Calculated properties

Calculations on SrCaNiSi [No. 160] with r2SCAN+rVV10 yield an ωp of 3.30 eV, an RMS Fermi velocity of 3.98 ×10⁵ m/s, a ρ0 × λ of 21.4 ×10⁻¹⁶ Ω m², a minimum plasma energy ħω_p of 1.47 eV, a maximum Drude plasma frequency of 3.90 eV and a ρλ along the most favorable axis of 16.2 ×10⁻¹⁶ Ω m².
Calculations on hafnium dioxide [No. 12] with r2SCAN yield a valence-band hole effective mass at an angle of 13° to the reciprocal axis a* of 1.3 m_e, a hole effective mass along b of 2.3 m_e and an effective mass of holes at 13° to the c-axis of 7.5 m_e.
With r2SCAN, we obtain for La3Y13O24 [No. 1] a refractive index for light polarized at θ = 82° from z and φ = −164° from x of 1.952, a refractive index for light polarized at θ = 82° from z and φ = −72° from x of 1.954 and a refractive index for light polarized at θ = 12° from z and φ = 62° from x of 1.954.
With r2SCAN+rVV10, we obtain for amorphous Si-Y-O-N (cation ratio Si:Y = 94:6, N/(N+O) = 0.35) (remark: a learned potential made the glass; this method failed its lab check; its conductivities tend to be low) a κAF(100 K) of 0.431 W/(m K), a κAF(150 K) of 0.648 W/(m K), a κAF(200 K) of 0.809 W/(m K), a κAF(250 K) of 0.928 W/(m K), a κAF(400 K) of 1.14 W/(m K) and a κAF(500 K) of 1.22 W/(m K).
Calculations on CaNiGa4(010) surface [No. 63] (outermost layer Ga, subsurface Ca and, on the other side, outermost layer 2 Ga, subsurface Ga) with r2SCAN yield a mean surface energy γ of 1.04 J/m2 and a half the trace of the mean surface stress tensor (tensile positive) of -0.1 N/m.
With r2SCAN, we obtain for Sr5Ca2Sn3N2 [No. 65] a shear modulus μ of 34.0 GPa, an elastic modulus of 80.7 GPa, a transverse contraction ratio of 0.19, a density of 4.53 g/cm³, an inverse volume compressibility of 42.5 GPa and a universal anisotropy index A^U of 0.20.
With r2SCAN, we obtain for Sr3Ag7Sb4 [No. 12] a ΔEf of -0.50 eV atom⁻¹.
Calculations on BaCa4Te5 [No. 12] with r2SCAN + spin-orbit coupling yield a magnitude of the valence-band spin splitting of 0.00 meV, a valence-band spin-splitting constant of 0.00 eV Å, a conduction band spin-splitting energy of 0.00 meV and a SOC-induced spin-splitting parameter α (conduction band) of 0.00 eV Å.
Calculations on CeAu2Si2 [No. 139] with r2SCAN yield a density of 10.2 g/cm³.
With r2SCAN+rVV10, we obtain for VRh3(110)/LaSn3(110) a work of separation of 3.76 J/m2, a shortest interatomic distance across the interface of 2.56 Å and a ΔΦ (VRh3 relative to LaSn3) of -0.08 eV.
Calculations on Mg5PdAg6 [No. 71] with r2SCAN yield an average volume of magnesium atoms by Bader partitioning of 6.2 Å3, an average volume of palladium atoms by Bader partitioning of 21.7 Å3 and an average volume of silver atoms by Bader partitioning of 26.2 Å3.
Calculations on K2Fe2(SO4)3 [No. 19] with r2SCAN+U yield a distance to the convex hull of 0.0 meV per atom and a density of 3.17 g/cm³.